- Hf2RuPd [Fm-3m]: PET-OMat-S (machine-learned potential) shear modulus (VRH average) 37.84 GPa, Hill Young's modulus EH 105.7 GPa, elastic stiffness coefficient c11 198.7 GPa, elastic stiffness coefficient c12 157.5 GPa, elastic stiffness coefficient c44 56.82 GPa, VRH Poisson's ratio 0.397
- MgRuSn [Pmmm]: PET-OMat-S (machine-learned potential) shear modulus (VRH average) 52.08 GPa, Hill Young's modulus EH 131.3 GPa, VRH Poisson's ratio 0.260, polycrystalline longitudinal elastic wave velocity vl 4.971 km s⁻¹, polycrystalline shear wave velocity 2.830 km s⁻¹, Debye temperature from elastic constants 340.7 K
- V2MoZrN4 [P-6m2]: MACE-MPA-0 (machine-learned potential) shear modulus (VRH average) 150.8 GPa, Hill Young's modulus EH 396.0 GPa, elastic stiffness coefficient c11 535.9 GPa, elastic stiffness coefficient c12 226.2 GPa, elastic stiffness coefficient c13 256.9 GPa, elastic stiffness coefficient c33 645.7 GPa
- Au3Cu2 [R-3m]: SevenNet-l3i5 (machine-learned potential) shear modulus (VRH average) 18.76 GPa, Hill Young's modulus EH 53.75 GPa, elastic stiffness coefficient c11 163.1 GPa, elastic stiffness coefficient c12 131.5 GPa, elastic stiffness coefficient c13 106.4 GPa, elastic stiffness coefficient c33 183.6 GPa
- Ni9In2Sb [P-3m1]: PET-OMat-S (machine-learned potential) shear modulus (VRH average) 67.35 GPa, Hill Young's modulus EH 177.4 GPa, maximum zone-centre vibrational frequency of the computational cell 253.8 cm⁻¹, Ni3In–Ni3Sb mixing energy (Pm-3m endmembers as reference) -17.22 meV/atom, VRH Poisson's ratio 0.317, polycrystalline longitudinal elastic wave velocity vl 5.168 km s⁻¹
- IrCu7 [P4/mmm]: PET-OMat-S (machine-learned potential) shear modulus (VRH average) 51.80 GPa, Hill Young's modulus EH 140.3 GPa, elastic stiffness coefficient c11 193.1 GPa, elastic stiffness coefficient c12 143.7 GPa, elastic stiffness coefficient c13 146.9 GPa, elastic stiffness coefficient c33 188.4 GPa
- Cd2HgS3 [P3m1]: DFT (LDA) shear modulus (VRH average) 17.52 GPa, Hill Young's modulus EH 48.19 GPa, elastic stiffness coefficient c11 94.56 GPa, elastic stiffness coefficient c12 53.14 GPa, elastic stiffness coefficient c13 46.92 GPa
- Mg2GeTe4 [I-42m]: MACE-MPA-0 (machine-learned potential) shear modulus (VRH average) 9.18 GPa, Hill Young's modulus EH 24.11 GPa, elastic stiffness coefficient c11 32.46 GPa, elastic stiffness coefficient c12 12.03 GPa, elastic stiffness coefficient c13 19.42 GPa, elastic stiffness coefficient c33 27.58 GPa